Crystal & Space group & Case & Functional & Remark & Result & experiment \\
\hline
CsKSe & P4/nmm & on the lattice of CsTlSe & rMS-RPBEl & - & reciprocal of the direction-averaged inverse hole effective mass 1.915 m_0; median energy of optical transitions 5.783 eV & - \\
LaSeS & Cm & - & r2SCAN+SOC & doubtful & reciprocal of the direction-averaged inverse hole effective mass 0.624 m_0 & - \\
Y3NbO7 & Pnma & - & r2SCAN & - & reciprocal of the direction-averaged inverse hole effective mass 2.945 m_0; VRH shear modulus G 79.21 GPa; aggregate Young's modulus Y (VRH) 199.7 GPa; νH 0.261; polycrystalline P-wave velocity 6.745 km/s & Y3NbO7 (Fm-3m): Young's modulus = 236 GPa \\
BaMg2Si2O7 & C2/c & uniaxially strained by +1% along [100] & PBEsol & - & reciprocal of the direction-averaged inverse hole effective mass 6.065 m_0; strain-induced change in total energy 0.268 meV per atom; uniaxial stress σ (positive in tension) 0.644 GPa & - \\
AuInAt4 & I-4 & - & PBEsol & - & reciprocal of the direction-averaged inverse hole effective mass 0.318 m_0; VRH shear modulus G 5.55 GPa; aggregate Young's modulus Y (VRH) 14.07 GPa; elastic stiffness coefficient c11 13.68 GPa; elastic stiffness coefficient c12 6.75 GPa & - \\
BiCrCl6 & C2 & - & LDA & doubtful & reciprocal of the direction-averaged inverse hole effective mass 3.511 m_0 & - \\
Na2H4O2BrI & Pmm2 & - & r2SCAN+D3(BJ)-ATM & doubtful & reciprocal of the direction-averaged inverse hole effective mass 1.037 m_0 & - \\
LiZnBN2 & I-4m2 & - & r2SCAN+rVV10 & - & reciprocal of the direction-averaged inverse hole effective mass 0.862 m_0 & - \\
CsRbK4Cl6 & C2/m & - & LDA & - & reciprocal of the direction-averaged inverse hole effective mass 1.492 m_0 & - \\
HBr phase III & - & +2.4% equibiaxial strain in (001) & PBEsol+D3(BJ) & - & reciprocal of the direction-averaged inverse hole effective mass 1.354 m_0 & - \\
CaMg2Al2Se6 & P1 & - & optPBE-vdW & - & reciprocal of the direction-averaged inverse hole effective mass 1.515 m_0 & - \\
C4H10Br2CuN10 & P-1 & under 4 GPa & r2SCAN+rVV10 & - & reciprocal of the direction-averaged inverse hole effective mass 2.657 m_0; maximum local spin moment 0.590 μB & - \\
La2CrAlO6 & P4/mmm & - & PBEsol & not the ground state & reciprocal of the direction-averaged inverse hole effective mass 1.740 m_0; VRH shear modulus G 125.4 GPa; aggregate Young's modulus Y (VRH) 313.1 GPa; elastic stiffness coefficient c11 373.0 GPa; elastic stiffness coefficient c12 136.6 GPa; elastic stiffness coefficient c13 111.7 GPa & - \\
Ca2MnS3 & P-3m1 & cell parameters taken from Ca2MgS3 & PBEsol & - & reciprocal of the direction-averaged inverse hole effective mass 0.530 m_0; VRH shear modulus G 37.36 GPa; aggregate Young's modulus Y (VRH) 94.10 GPa; elastic stiffness coefficient c11 113.3 GPa; elastic stiffness coefficient c12 43.17 GPa; elastic stiffness coefficient c13 40.25 GPa & - \\
SnSbO2Cl & Cmcm & - & PBEsol & - & reciprocal of the direction-averaged inverse hole effective mass 0.826 m_0; VRH shear modulus G 28.88 GPa; aggregate Young's modulus Y (VRH) 74.83 GPa; highest zone-center phonon frequency of the computed cell 539.4 1/cm; νH 0.295; polycrystalline P-wave velocity 4.128 km/s & - \\
Cu2CdSiS2Te2 & C2 & - & r2SCAN & - & reciprocal of the direction-averaged inverse hole effective mass 0.297 m_0; median energy of optical transitions 4.414 eV & - \\
Sr5N2Se2 & C2/m & +3% equibiaxial strain in (001) & r2SCAN & - & reciprocal of the direction-averaged inverse hole effective mass 1.658 m_0; strain-induced change in total energy 14.51 meV per atom; avg. in-plane stress (+ = tension) 2.895 GPa & - \\
RaMgSbH & P3m1 & cell parameters taken from RaMgAsH & r2SCAN & - & reciprocal of the direction-averaged inverse hole effective mass 0.411 m_0; VRH shear modulus G 30.89 GPa; aggregate Young's modulus Y (VRH) 79.09 GPa; elastic stiffness coefficient c11 124.9 GPa; elastic stiffness coefficient c12 52.70 GPa & - \\
Ag2AlBTe2Se2 & C2 & - & PBEsol & doubtful & reciprocal of the direction-averaged inverse hole effective mass 0.652 m_0 & - \\
AgGa2S3I & Cm & - & r2SCAN+SOC & doubtful & reciprocal of the direction-averaged inverse hole effective mass 1.027 m_0 & - \\
ilmenite-type CaSnO3 & - & - & TASK & doubtful & reciprocal of the direction-averaged inverse hole effective mass 2.377 m_0 & - \\
Sc4SnO8 & C2/m & - & r2SCAN & - & reciprocal of the direction-averaged inverse hole effective mass 3.979 m_0 & - \\
ordered Mg0.125Cd0.5Zn0.375S & P3m1 & uniaxial strain ∥ [0001]: +1.6%, transverse dimensions constant & r2SCAN & - & reciprocal of the direction-averaged inverse hole effective mass 0.557 m_0; strain-induced change in total energy 1.909 meV per atom; uniaxial stress σ (positive in tension) 1.871 GPa & - \\
Sb2Ti4O11 & C2/m & - & PBEsol & doubtful & reciprocal of the direction-averaged inverse hole effective mass 2.603 m_0 & - \\
CdB2O4 & I4/m & uniaxially strained by -2.4% along [001] & GLLB-SC & - & reciprocal of the direction-averaged inverse hole effective mass 1.593 m_0 & - \\
Pb3Ti2O5F4 & I4/mmm & at 8 GPa & PBEsol & doubtful: two programs disagree under PBEsol & reciprocal of the direction-averaged inverse hole effective mass 1.450 m_0 & - \\
BeZnSi2SbP3 & P1 & - & r2SCAN & - & reciprocal of the direction-averaged inverse hole effective mass 0.259 m_0; VRH shear modulus G 58.45 GPa; aggregate Young's modulus Y (VRH) 142.4 GPa; highest zone-center phonon frequency of the computed cell 543.6 1/cm; enthalpy of mixing ΔH_mix from the I-4 end members BeZnSi2P4 and BeZnSi2Sb4 50.21 meV per atom; νH 0.218 & - \\
Rb2NaIrCl6 & Fm-3m & - & mBJ & - & reciprocal of the direction-averaged inverse hole effective mass 3.295 m_0 & - \\
LiYRhBi & F-43m & - & LDA & - & reciprocal of the direction-averaged inverse hole effective mass 0.269 m_0 & - \\
ordered Ba0.5Sr0.5RuTeO6 & C2 & - & r2SCAN & - & reciprocal of the direction-averaged inverse hole effective mass 2.018 m_0; maximum local spin moment 1.284 μB; enthalpy of mixing ΔH_mix from the P312 end members SrRuTeO6 and BaRuTeO6 7.079 meV per atom & - \\
CuAgCdSiSe2Te2 & Aem2 & - & r2SCAN & - & reciprocal of the direction-averaged inverse hole effective mass 0.332 m_0; E − E(C2 ordering) 5.931 meV per atom & - \\
CaCAs2 & R-3m & - & LDA & - & reciprocal of the direction-averaged inverse hole effective mass 0.147 m_0; elastic stiffness coefficient c11 35.06 GPa; elastic stiffness coefficient c12 28.74 GPa; elastic stiffness coefficient c13 30.35 GPa; elastic stiffness coefficient c33 69.29 GPa & - \\